Calculated properties

alpha-Al2O3 [R-3c], Ti on Al's site next to Zr on Al's site
functional: HSE
remark: another spin is within 0.1 eV
total magnetic moment in charge state -2: 0 μB

indium gallium zinc oxide InGaZnO4 [P2/m, no. 10], Ga on the Zn site, alloy in an ordered configuration
functional: HSE
total magnetic moment in charge state +1: 0 μB

monoclinic ZrO2 [P21/c, no. 14], Sc incorporated on the Zr sublattice
functional: HSE
total magnetic moment in charge state 0: 1 μB
total magnetic moment in charge state -1: 0 μB

ordered Hf0.5Zr0.5O2 [Pc, no. 7], Sr incorporated on the Hf sublattice complexed with Al incorporated on the Zr sublattice, alloy in an ordered configuration
functional: HSE
remark: the host may rearrange around Al_Zr–Sr_Hf(0)
total magnetic moment in charge state 0: 1 μB

hexagonal La2O3 [P-3m1], Ge on La's site next to Y on La's site
functional: HSE
remark: Ge_La–Y_La(-1) has rearranged away from the named sites; the host may rearrange around Ge_La–Y_La(-1)
total magnetic moment in charge state -1: 0 μB

ferroelectric orthorhombic HfO2, vacancy on the Hf sublattice complexed with F incorporated on the O sublattice
functional: HSE
remark: F_O–v_Hf can rearrange into a lower defect
total magnetic moment in charge state -1: 0 μB
total magnetic moment in charge state -3: 0 μB

C [Fd-3m], Ge on C's site next to interstitial H
functional: HSE
total magnetic moment in charge state +1: 0 μB
total magnetic moment in charge state -1: 0 μB

rutile GeO2, vacancy on the O sublattice complexed with As incorporated on the Ge sublattice
functional: HSE
total magnetic moment in charge state +3: 0 μB
total magnetic moment in charge state +1: 0 μB
total magnetic moment in charge state -1: 0 μB

alpha-BeO, beryllium divacancy
functional: HSE
remark: v_Be–v_Be can rearrange into a lower defect; another spin is within 0.1 eV
total magnetic moment in charge state -1: 3 μB

w-AlN, Y incorporated on the Al sublattice
functional: HSE
total magnetic moment in charge state +1: 1 μB
total magnetic moment in charge state 0: 0 μB

cuprite Cu2O, Zn incorporated on the Cu sublattice complexed with Cl incorporated on the O sublattice
functional: HSE
total magnetic moment in charge state +1: 1 μB
total magnetic moment in charge state 0: 0 μB

2H-WSe2 [P63/mmc, no. 194], N incorporated on the Se sublattice
functional: HSE
total magnetic moment in charge state 0: 1 μB
total magnetic moment in charge state -1: 0 μB

zincblende GaAs [F-43m, no. 216], interstitial Li atom complexed with Si incorporated on the As sublattice
functional: HSE
total magnetic moment in charge state 0: 0 μB

wurtzite GaN, Li incorporated on the Ga sublattice complexed with Li incorporated on the Ga sublattice
functional: HSE
remark: the host may rearrange around Li_Ga–Li_Ga(0)
total magnetic moment in charge state 0: 0 μB

α-quartz SiO2 [P3221], N on O's site next to S on O's site
functional: HSE
remark: the host may rearrange around N_O–S_O(+3); N_O–S_O(+3) may not be converged; another spin is within 0.1 eV
total magnetic moment in charge state +3: 2 μB

2H-MoS2, interstitial H atom complexed with F incorporated on the S sublattice
functional: HSE
total magnetic moment in charge state +2: 0 μB
total magnetic moment in charge state 0: 0 μB
total magnetic moment in charge state -1: 1 μB

diamond cubic Si [Fd-3m, no. 227], Ga at a substitutional site complexed with Al at a substitutional site
functional: HSE
total magnetic moment in charge state 0: 0 μB
total magnetic moment in charge state -1: 1 μB
total magnetic moment in charge state -2: 0 μB

4H-SiC [P63mc], Mg on Si's site next to O on C's site
functional: HSE
total magnetic moment in charge state +1: 1 μB
total magnetic moment in charge state 0: 0 μB
total magnetic moment in charge state -1: 1 μB

beta-Si3N4, B incorporated on the Si sublattice complexed with Al incorporated on the Si sublattice
functional: HSE
total magnetic moment in charge state 0: 0 μB
total magnetic moment in charge state -1: 1 μB
total magnetic moment in charge state -2: 0 μB

diamond-cubic Ge, Si at a substitutional site complexed with Sb at a substitutional site
functional: HSE
total magnetic moment in charge state +1: 0 μB

beta-Ga2O3 [C2/m, no. 12], Mg incorporated on the Ga sublattice complexed with Be incorporated on the Ga sublattice
functional: HSE
remark: the host may rearrange around Be_Ga–Mg_Ga(+1)
total magnetic moment in charge state +1: 1 μB

cubic CaF2, calcium divacancy
functional: HSE
remark: the host may rearrange around v_Ca–v_Ca(-1)
total magnetic moment in charge state -1: 1 μB

wurtzite ZnO, Ga incorporated on the Zn sublattice complexed with F incorporated on the O sublattice
functional: HSE
total magnetic moment in charge state +2: 0 μB

zinc-blende AlAs [F-43m], Si on Al's site next to a vacancy of Al
functional: HSE
remark: Si_Al–v_Al can rearrange into a lower defect; another spin is within 0.1 eV
total magnetic moment in charge state +1: 1 μB
total magnetic moment in charge state 0: 2 μB